Computed values

Formula, Space group, Method, Result
Zn2Ir4HfMg, P4/mmm, r2SCAN meta-GGA, energy above the hull (EAH) 54 meV per atom; cohesive energy per atom 5.49 eV/atom; N(E_F) 0.31 per eV per atom; unrenormalised electronic heat capacity coefficient 5.92 mJ/(mol K²); ρ_calc 15.54 g/cm3; formation enthalpy with spin-orbit coupling -0.534 eV/atom
V3Hf2Ge, P6_3/mmc, r2SCAN meta-GGA, energy above the hull (EAH) 41 meV per atom; cohesive energy per atom 5.42 eV/atom; N(E_F) 0.48 per eV per atom; unrenormalised electronic heat capacity coefficient 6.84 mJ/(mol K²); ρ_calc 9.61 g/cm3; formation enthalpy with spin-orbit coupling -0.320 eV/atom
Mn5Cr, Cmmm, r2SCAN meta-GGA, energy above the hull (EAH) 6 meV per atom; cohesive energy per atom 3.27 eV/atom; N(E_F) 0.54 per eV per atom; unrenormalised electronic heat capacity coefficient 7.68 mJ/(mol K²); ρ_calc 6.14 g/cm3
Ga4IrRh2Y, R-3m, r2SCAN meta-GGA, energy above the hull (EAH) 107 meV per atom; cohesive energy per atom 4.88 eV/atom; N(E_F) 0.29 per eV per atom; unrenormalised electronic heat capacity coefficient 5.44 mJ/(mol K²); ρ_calc 9.71 g/cm3; formation enthalpy with spin-orbit coupling -0.691 eV/atom
AlRhHf4, I422, r2SCAN meta-GGA, energy above the hull (EAH) 63 meV per atom; cohesive energy per atom 6.18 eV/atom; N(E_F) 0.62 per eV per atom; unrenormalised electronic heat capacity coefficient 8.76 mJ/(mol K²); ρ_calc 11.97 g/cm3; formation enthalpy with spin-orbit coupling -0.438 eV/atom
CsErCuSe3, Cmcm, r2SCAN+rVV10, energy above the hull (EAH) 27 meV per atom; N(E_F) 0.58 per eV per atom; unrenormalised electronic heat capacity coefficient 8.28 mJ/(mol K²); ρ_calc 5.93 g/cm3; total magnetization excluding 4f moments 0.00 μB per formula unit
PdIrCaGe2, I-4m2, r2SCAN meta-GGA, energy above the hull (EAH) 41 meV per atom; cohesive energy per atom 4.91 eV/atom; N(E_F) 0.55 per eV per atom; unrenormalised electronic heat capacity coefficient 6.50 mJ/(mol K²); ρ_calc 8.80 g/cm3; formation enthalpy with spin-orbit coupling -0.685 eV/atom
ordered W0.5Mo0.5NiP2, P-6m2, r2SCAN meta-GGA, energy above the hull (EAH) 0.0 meV per atom; cohesive energy per atom 5.12 eV/atom; N(E_F) 0.25 per eV per atom; unrenormalised electronic heat capacity coefficient 2.32 mJ/(mol K²); ρ_calc 8.07 g/cm3; formation enthalpy with spin-orbit coupling -0.557 eV/atom
ZnSc3N, Cmmm, r2SCAN meta-GGA, energy above the hull (EAH) 78 meV per atom; cohesive energy per atom 4.70 eV/atom; N(E_F) 0.37 per eV per atom; unrenormalised electronic heat capacity coefficient 4.40 mJ/(mol K²); ρ_calc 4.19 g/cm3
Sn2PtPd3La2, P3m1, r2SCAN meta-GGA, energy above the hull (EAH) 38 meV per atom; cohesive energy per atom 4.96 eV/atom; N(E_F) 0.60 per eV per atom; unrenormalised electronic heat capacity coefficient 11.20 mJ/(mol K²); ρ_calc 9.63 g/cm3; formation enthalpy with spin-orbit coupling -0.906 eV/atom
Sc12Ni6Cu, Im-3, r2SCAN meta-GGA, energy above the hull (EAH) 58 meV per atom; cohesive energy per atom 4.50 eV/atom; N(E_F) 1.01 per eV per atom; unrenormalised electronic heat capacity coefficient 45.2 mJ/(mol K²); ρ_calc 4.46 g/cm3
Hf6ScN8, Fm-3m, r2SCAN meta-GGA, energy above the hull (EAH) 28 meV per atom; cohesive energy per atom 7.29 eV/atom; N(E_F) 0.12 per eV per atom; unrenormalised electronic heat capacity coefficient 4.2 mJ/(mol K²); ρ_calc 11.3 g/cm3; formation enthalpy with spin-orbit coupling -1.921 eV/atom